DFT results

r2SCAN+D3(BJ)-ATM run on Hg₂MgO₆Zn₃ in P3m1 finished: unit-cell volume (12 atoms) = 159.7 Å³, volume per atom = 13.31 Å³
PET-OMat-S (machine-learned potential) run on SnTiY in P4/nmm finished: unit-cell volume = 145.4 Å³, number of atoms in the cell = 6
SG4 run on BaCuIn in P-6m2 finished: unit-cell volume (3 atoms) = 85.76 Å³
DFT-r2SCAN run on BrCsIRb in Imm2 finished: unit-cell volume = 795.1 Å³, number of atoms in the cell = 16, volume per atom = 49.69 Å³
DFT-PBEsol run on K2Mg2Si2O7 in P-31m finished: unit-cell volume = 147.5 Å³, number of atoms in the cell = 13, volume per atom = 11.35 Å³
DFT-PBE run on BK₄LiO₄ in I222 finished: unit-cell volume = 301.8 Å³, number of formula units Z = 2
DFT-r2SCAN run on C₄Cu₂KRb in P4/mmm finished: unit-cell volume = 379.7 Å³, number of atoms in the cell = 16
PBEsol+SOC run on B2 InPd finished: unit-cell volume = 34.24 Å³, number of atoms in the cell = 2
DFT-PBEsol run on PbTa₈ in I4/mmm finished: unit-cell volume = 329.7 Å³, number of atoms in the cell = 18, volume per atom = 18.32 Å³
r2SCAN+rVV10 run on AsMg₃Sb in C2/c finished: unit-cell volume (Z = 8) = 1023 Å³
DFT-HSE06 run on alpha-quartz SiO2 in P3221 finished: unit-cell volume (Z = 3) = 117.3 Å³
DFT-PBEsol run on Ba₄Ca₃Sb₄Sc in I-42m finished: unit-cell volume (24 atoms) = 828.4 Å³
DFT (LDA) run on GaSb finished: unit-cell volume = 221.3 Å³, number of atoms in the cell = 8
DFT-PBEsol run on Ge₂PdPtZr₂ in Pmc2₁ finished: unit-cell volume = 201.0 Å³, number of atoms in the cell = 12
r2SCAN+D3(BJ) run on AsO₃Sc in R3m finished: unit-cell volume (hexagonal axes) = 215.3 Å³, number of atoms in the cell = 15
r2SCAN+rVV10 run on Rb2ZrSe3 in Cmcm finished: unit-cell volume = 814.6 Å³, number of formula units Z = 4
DFT-PBEsol run on BeNaP in P4/nmm finished: unit-cell volume (Z = 2) = 93.25 Å³
DFT-r2SCAN run on Cl₂O₂U in Pnma finished: unit-cell volume = 431.2 Å³, number of formula units Z = 4
DFT-r2SCAN run on MoNb₂Ti₃ in P2₁/m finished: unit-cell volume = 203.8 Å³, number of atoms in the cell = 12, volume per atom = 16.98 Å³
DFT-PBE run on B₂PbS₄ in Cc finished: unit-cell volume (28 atoms) = 597.0 Å³
PET-OMat (a learned potential that was trained on PBE), at its own relaxed structure and not DFT's run on cubic Laves phase Co₂Sc finished: unit-cell volume = 326.6 Å³, number of atoms in the cell = 24
DFT-PBEsol run on TaMo5 in P2/m finished: unit-cell volume = 93.91 Å³, number of atoms in the cell = 6
DFT (LDA) run on BrGaSe in P2₁/m finished: unit-cell volume = 159.4 Å³, number of atoms in the cell = 6
DFT-HSE06 run on Hg₃MgTe₄ in P3m1 finished: unit-cell volume = 279.8 Å³, number of formula units Z = 1, volume per atom = 34.97 Å³